Simulation summary

Compound & Symmetry & Case & Functional & WF [eV] & expt. \\
\hline
Ir$_{2}$Mg$_{2}$Si(100) surface & No. 127 & 12.2-Å-thick slab & r2SCAN+SOC & 4.0 & - \\
GeSb$_{6}$Ti$_{10}$(21$\bar{3}$0) surface & No. 162 & - & r²SCAN & 4.3 & - \\
NbRhSb(110) surface & No. 216 & 10.9-Å-thick slab & r²SCAN & 4.5 & - \\
CaGeZn(10$\bar{1}$0) surface & No. 194 & 2 Ca termination above ZnGe & r²SCAN & 2.5 & - \\
Bi$_{2}$NiO$_{6}$(001) surface & No. 136 & BiO$_{2}$ termination above BiO$_{2}$ & r²SCAN & 5.9 & - \\
Au$_{2}$GaMgSr(101) surface & No. 119 & Sr termination above Ga & r²SCAN & 2.4 & - \\
InNb$_{4}$Ti(110) surface & No. 65 & In termination above Nb & r²SCAN & 4.4 & - \\
NTa(10$\bar{1}$1) surface & No. 194 & - & r²SCAN & 4.0 & NTa (phase not stated): work function = 4.3 eV (film, approximate, gate metal) \\
Pd$_{2}$Pt$_{4}$V(100) surface & No. 12 & 8.6-Å-thick slab & GGA-PBEsol & 5.0 & - \\
beta-BFe(001) surface & - & BFe termination above BFe & r²SCAN & 4.6 & BFe (Pnma): work function = 3.6 eV \\
Bi$_{3}$O$_{2}$Sr$_{7}$(101) surface & No. 139 & - & r2SCAN+rVV10 & 2.8 & - \\
Al$_{4}$Pt$_{13}$Y$_{6}$(110) surface & No. 229 & half a layer of Al termination above Pt & r²SCAN & 4.1 & - \\
ErGeLi(0001) surface & No. 189 & Er$_{3}$Ge termination above Li$_{3}$Ge$_{2}$ & r²SCAN & 3.7 & - \\
B$_{2}$Ir$_{3}$Lu(0001) surface & No. 191 & half a layer of LuB$_{2}$ termination above 3 Ir & r²SCAN & 3.5 & - \\
Sb(110) surface & No. 221 & Sb termination above Sb & r2SCAN+rVV10 & 4.5 & Sb (R-3m): work function = 4.7 eV \\
Cu$_{2}$La$_{2}$Sn(010) surface & No. 65 & - & r²SCAN & 4.2 & - \\
O$_{4}$Sc$_{4}$Se$_{4}$Ti(001) surface & No. 12 & 16.2-Å-thick slab & GGA-PBEsol & 5.0 & - \\
HgSn3SbP & P21/m & (10-1) surface, ending in Hg over Sn and SnSb & r2SCAN+rVV10 & 4.3 & - \\
Nb$_{4}$Ti(113) surface & No. 69 & Nb termination above Nb and Ti & r²SCAN & 4.2 & - \\
B$_{6}$Dy$_{2}$Ru(100) surface & No. 55 & Dy (out of DyB) termination above B and DyB & r²SCAN & 3.1 & - \\
HgLaRh(010) surface & No. 63 & - & r²SCAN & 4.3 & - \\
AgIn$_{2}$Sc$_{3}$(10$\bar{1}$0) surface & No. 164 & 8.5-Å-thick slab & BEEF-vdW & 3.8 & - \\
Mg$_{3}$RuSc$_{4}$(110) surface & No. 123 & 11.4-Å-thick slab & r²SCAN & 3.6 & - \\
HfZr4C5 & I4/mmm & (001) surface, ending in ZrC over ZrC and HfC & r²SCAN & 4.0 & - \\